DFT results

## CaPd3B (P4mm)
AM05 results
cell volume V (Z = 1): 76.02 Å³

## CaMg2La (Immm)
HISS results
cell volume V: 255.3 Å³
number of formula units Z: 2